First-principles data

[r2SCAN+rVV10] P11H3 (Cm): energy above the convex hull = 35 meV/atom, cohesive energy = 3.26 eV per atom, density ρ = 2.14 g/cm^3
[r2SCAN with HSE06 band edges] MgSn2O5 (Cmcm), interstitial H, in the growth that favours it most: defect formation energy ΔHD,q (q = +1, EF = EV) = -2.32 eV, defect formation energy ΔHD,q (q = 0, EF = EV) = 1.23 eV
[EAM (force field)] Co3Pt3Cu (Cm): lowest q = 0 optical phonon frequency ν_opt (minus sign if imaginary) = 65.18 cm⁻¹
[r2SCAN] SrY2Al9 (R-3m): phonon resistivity ρph perpendicular to c at T = 300 K = 27.22 μΩ·cm, phonon resistivity ρph parallel to c at T = 300 K = 31.59 μΩ·cm, electron-phonon mass enhancement parameter λ = 0.314, electron mean free path λ (300 K) = 8.232 nm
[r2SCAN] La2PtSn2 (C2/m), (010) facet, film thickness 7.0 Å: vacuum work function = 3.5 eV
[r2SCAN+rVV10] Sr4InSnN2 (Amm2): 5s-projected electron count per In site in the occupied bands = 1.5, occupied In 5s band center relative to the Fermi level = -5.05 eV, 5p-projected electron count per In site in the occupied bands = 2.2, occupied In 5p band center relative to the Fermi level = -1.74 eV, 5s-projected electron count per Sn site in the occupied bands = 1.6, occupied Sn 5s band center relative to the Fermi level = -6.98 eV
[r2SCAN+rVV10] Fm-3m MgO(100) on P212121 KAs(001): ideal work of separation = 0.29 J/m2, d_min (film–substrate) = 2.67 Å, interface dipole barrier = 0.83 eV
[r2SCAN] MnRuAs6 (C2/m): resistivity–mean free path product along the worst axis = 193 ×10⁻¹⁶ Ω m², spin polarization of the current = -61 %
[r2SCAN] avogadrite (KBF4) (Pnma): one-dimensional rms displacement of K atoms at 298 K = 0.159 Å, one-dimensional rms displacement of B atoms at 298 K = 0.144 Å, one-dimensional rms displacement of F atoms at 298 K = 0.191 Å
[r2SCAN] MnNi2InN (P4/mmm): L* value = 73, CIELAB a* = -1, yellowness (b*) = 3, C* value in CIELAB color space = 3
[r2SCAN+rVV10] CrMn2I6 (C2/m): largest local magnetic moment (spin contribution) = 4.479 μ_B
[r2SCAN] W2InGaO8 (Imm2), under 4.5 GPa pressure: longest O bond length in the first coordination shell = 2.168 Å, relative volume variation = -1.940 %
[r2SCAN+U] La3VO6 (Cmc2_1), (110) facet, O-terminated, with La, O and V beneath: magnetic moment within the atomic spheres of the uppermost V atoms = 1.41 μ_B
[r2SCAN+rVV10] SrLaBi2S6 (P21/c): electric field gradient Vzz at Sr = 3.22 ×10²¹ V/m², EFG asymmetry parameter η at the Sr site = 0.49, magnitude of CQ(Sr) = 23.8 MHz, Sr NQR frequency ν_NQR (highest line) = 3.88 MHz, electric field gradient Vzz at La = 6.20 ×10²¹ V/m², EFG asymmetry parameter η at the La site = 0.19
[r2SCAN+rVV10] K2GeBr4 (Fdd2): hole mass along the a-axis = 8.8 m0, hole eff. mass (b direction) = 9.0 m0, c-axis hole mass mh,c = 10 m0
[HSE06+SOC] Cu2CdSnSeS3 (Cm), p-type transport: thermopower at 600 K for a doping level of 1e+18 cm⁻³ = 666 μV K⁻¹, thermopower at 600 K for a doping level of 1e+19 cm⁻³ = 468 μV K⁻¹, thermopower at 600 K for a doping level of 1e+20 cm⁻³ = 278 μV K⁻¹, thermopower at 600 K for a doping level of 1e+21 cm⁻³ = 115 μV K⁻¹
[r2SCAN] WRu2Zn (P4/mmm): atomic volume = 14 Å^3/atom
[HSE06+SOC] Ba4ZrTi3O12 (R-3m), electrons as charge carriers: thermopower at 600 K for a doping level of 1e+18 cm⁻³ = -555 μV K⁻¹, thermopower at 600 K for a doping level of 1e+19 cm⁻³ = -359 μV K⁻¹, thermopower at 600 K for a doping level of 1e+20 cm⁻³ = -180 μV K⁻¹, thermopower at 600 K for a doping level of 1e+21 cm⁻³ = -83 μV K⁻¹
[HSE06+SOC] Bi2PdO4 (P4/ncc), p-type transport: thermopower at 900 K for a doping level of 1e+18 cm⁻³ = 739 μV K⁻¹, thermopower at 900 K for a doping level of 1e+19 cm⁻³ = 544 μV K⁻¹, thermopower at 900 K for a doping level of 1e+20 cm⁻³ = 345 μV K⁻¹, thermopower at 900 K for a doping level of 1e+21 cm⁻³ = 134 μV K⁻¹
[r2SCAN+rVV10] K3MnPu2Se6 (C2/m): DOS at the Fermi level = 0.29 per eV per atom
[MACE-MPA-0 (machine-learned potential)] SrMgZnGa2 (I-4m2), Li substituting for Ga, 1 in 10: substitutional energy = 0.8 eV
[r2SCAN] Pd9Bi2Te (P4/mmm): ΔHf = -0.2 eV per atom
[HSE06] amorphous Y2O3, interstitial Mg, mean over sites (remark: this method missed its lab check; a learned potential made the glass): vertical trap level above the valence band edge for q = 0 → +1 = 3.04 eV, vertical charge transition level below the CBM, charge 0 to +1 = 2.13 eV
[r2SCAN] Sr2PtZn2 (C2/m): resistivity–mean free path product along the worst axis = 29.8 ×10⁻¹⁶ Ω m²
[r2SCAN] Sb2(SO4)3 (R-3c): average Bader charge of Sb = 2.17 e, average Bader charge of S = 4.08 e, average Bader charge of O = -1.38 e
[r2SCAN+U] MgV2O4 (Cm) (remark: without LO-TO splitting): maximum zone-center phonon frequency (no LO-TO splitting) = 684 cm⁻¹
[r2SCAN] Zr3Rh2IrGa3 (P-62m): 4s-projected electron count per Ga site in the occupied bands = 1.1, occupied Ga 4s band center relative to the Fermi level = -7.00 eV, 4p-projected electron count per Ga site in the occupied bands = 2.3, occupied Ga 4p band center relative to the Fermi level = -3.06 eV
[r2SCAN] Ni3CdGe2 (P6/mmm): magnetization M = 0.0 Bohr magnetons per atom
[r2SCAN] LaNiRh2 (R-3m): average volume of lanthanum atoms by Bader partitioning = 19.6 Å^3, average volume of nickel atoms by Bader partitioning = 13.0 Å^3, average volume of rhodium atoms by Bader partitioning = 17.8 Å^3
[r2SCAN+U] CuZnRhO4 (Imma): DOS at the Fermi level = 0.29 per eV per atom
[r2SCAN] Na2CuMnS4 (C2): atomic volume = 21 Å^3/atom
[r2SCAN] Co9Se8 (Fm-3m): atomic volume = 17 Å^3/atom